First-principles data

PaPd6Cu (space group P4/mmm, no. 123) by r2SCAN => volume-normalized absorption cross section of a small nanosphere in water (400–700 nm) 10 μm²/μm³, volume-normalized absorption cross section of a small nanosphere in water (700–1350 nm) 4.3 μm²/μm³
TbCo2Si2 (space group I4/mmm) by r2SCAN => volume-normalized absorption cross section of a small nanosphere in water (400–700 nm) 18 μm²/μm³, volume-normalized absorption cross section of a small nanosphere in water (700–1350 nm) 7.2 μm²/μm³
Pd8AlSb2 (space group C2/m, no. 12) by r2SCAN => volume-normalized absorption cross section of a small nanosphere in water (400–700 nm) 21 μm²/μm³, volume-normalized absorption cross section of a small nanosphere in water (700–1350 nm) 5.7 μm²/μm³
YFe3Co2 (space group P6/mmm, no. 191) by r2SCAN => volume-normalized absorption cross section of a small nanosphere in water (400–700 nm) 14 μm²/μm³, volume-normalized absorption cross section of a small nanosphere in water (700–1350 nm) 5.3 μm²/μm³
TiVMo3 (space group Cmcm, no. 63) by r2SCAN => volume-normalized absorption cross section of a small nanosphere in water (400–700 nm) 10 μm²/μm³, volume-normalized absorption cross section of a small nanosphere in water (700–1350 nm) 3.4 μm²/μm³
Ba2Au5Ge (space group Imm2) by r2SCAN => volume-normalized absorption cross section of a small nanosphere in water (400–700 nm) 22 μm²/μm³, volume-normalized absorption cross section of a small nanosphere in water (700–1350 nm) 7.3 μm²/μm³
ordered Ga0.5Al0.5Bi (space group R3m, no. 160) by r²SCAN+rVV10 => volume-normalized absorption cross section of a small nanosphere in water (400–700 nm) 9.2 μm²/μm³, volume-normalized absorption cross section of a small nanosphere in water (700–1350 nm) 2.9 μm²/μm³
La3Rh9Sn3Si2 (space group P-62m) by r2SCAN => volume-normalized absorption cross section of a small nanosphere in water (400–700 nm) 15 μm²/μm³, volume-normalized absorption cross section of a small nanosphere in water (700–1350 nm) 4.8 μm²/μm³
BaLaCoO4 (space group Cm, no. 8) by r²SCAN+U => volume-normalized absorption cross section of a small nanosphere in water (400–700 nm) 7.8 μm²/μm³, volume-normalized absorption cross section of a small nanosphere in water (700–1350 nm) 15 μm²/μm³
ScAu2Sn (space group Cmcm) by r2SCAN => volume-normalized absorption cross section of a small nanosphere in water (400–700 nm) 13 μm²/μm³, volume-normalized absorption cross section of a small nanosphere in water (700–1350 nm) 4.3 μm²/μm³
PtSeCl (space group P42/mmc, no. 131) by r2SCAN => volume-normalized absorption cross section of a small nanosphere in water (400–700 nm) 24 μm²/μm³, volume-normalized absorption cross section of a small nanosphere in water (700–1350 nm) 0.41 μm²/μm³
La4CoSnSb (space group Cmcm, no. 63) by r2SCAN => volume-normalized absorption cross section of a small nanosphere in water (400–700 nm) 15 μm²/μm³, volume-normalized absorption cross section of a small nanosphere in water (700–1350 nm) 6.0 μm²/μm³
V6WGe (space group Pm-3, no. 200) by r2SCAN => volume-normalized absorption cross section of a small nanosphere in water (400–700 nm) 11 μm²/μm³, volume-normalized absorption cross section of a small nanosphere in water (700–1350 nm) 3.4 μm²/μm³
Mg5Zn2Sn (space group I4/mcm) by r2SCAN => volume-normalized absorption cross section of a small nanosphere in water (400–700 nm) 10 μm²/μm³, volume-normalized absorption cross section of a small nanosphere in water (700–1350 nm) 2.4 μm²/μm³
CaY3S4 (space group Pmmm, no. 47) by r2SCAN => volume-normalized absorption cross section of a small nanosphere in water (400–700 nm) 53 μm²/μm³, volume-normalized absorption cross section of a small nanosphere in water (700–1350 nm) 5.3 μm²/μm³
Sc4TiN4 (space group I4/m, no. 87) by r2SCAN => volume-normalized absorption cross section of a small nanosphere in water (400–700 nm) 20 μm²/μm³, volume-normalized absorption cross section of a small nanosphere in water (700–1350 nm) 14 μm²/μm³
aluminum (Al) (space group P-62m, no. 189) by r2SCAN => volume-normalized absorption cross section of a small nanosphere in water (400–700 nm) 1.8 μm²/μm³, volume-normalized absorption cross section of a small nanosphere in water (700–1350 nm) 0.45 μm²/μm³
Sr2RhPtZn (space group Imm2, no. 44) by r2SCAN => volume-normalized absorption cross section of a small nanosphere in water (400–700 nm) 20 μm²/μm³, volume-normalized absorption cross section of a small nanosphere in water (700–1350 nm) 7.5 μm²/μm³
LaNiGe (space group I41md, no. 109) by r2SCAN => volume-normalized absorption cross section of a small nanosphere in water (400–700 nm) 21 μm²/μm³, volume-normalized absorption cross section of a small nanosphere in water (700–1350 nm) 5.8 μm²/μm³
Ca2Ir5Si4 (space group Fmmm, no. 69) by r2SCAN => volume-normalized absorption cross section of a small nanosphere in water (400–700 nm) 19 μm²/μm³, volume-normalized absorption cross section of a small nanosphere in water (700–1350 nm) 5.0 μm²/μm³
BiInO4 (space group Cmmm) by r2SCAN => volume-normalized absorption cross section of a small nanosphere in water (400–700 nm) 7.6 μm²/μm³, volume-normalized absorption cross section of a small nanosphere in water (700–1350 nm) 2.7 μm²/μm³
Ca7Mg6Si14 (space group P6/mmm, no. 191) by r2SCAN => volume-normalized absorption cross section of a small nanosphere in water (400–700 nm) 11 μm²/μm³, volume-normalized absorption cross section of a small nanosphere in water (700–1350 nm) 6.0 μm²/μm³
Pt5ZnGe (space group P4/mmm, no. 123) by r2SCAN => volume-normalized absorption cross section of a small nanosphere in water (400–700 nm) 12 μm²/μm³, volume-normalized absorption cross section of a small nanosphere in water (700–1350 nm) 4.1 μm²/μm³
Sr4Zn2Ga (space group R-3m, no. 166) by r2SCAN => volume-normalized absorption cross section of a small nanosphere in water (400–700 nm) 43 μm²/μm³, volume-normalized absorption cross section of a small nanosphere in water (700–1350 nm) 5.6 μm²/μm³